Calculated properties

Compound & Space group & Functional & Result \\
\hline
Cd$_2$Hg$_2$STe$_3$ & Pm & PET-OMAD-S+D3(BJ) (machine-learned potential) & unit cell volume 245.8 Å³; number of formula units Z 1 \\
Sc$_4$As$_2$PSe & P4/mmm & MACE-MPA-0 (machine-learned potential) & unit cell volume 160.0 Å³; number of atoms in the cell 8 \\
Mg$_6$Cu$_2$Pd & P$\bar{3}$m1 & rMS-RPBEl & unit cell volume (9 atoms) 162.0 Å³; volume per atom 18.00 Å³ \\
La2Se3S & Imm2 & DFT (PBEsol) & unit cell volume (12 atoms) 332.5 Å³ \\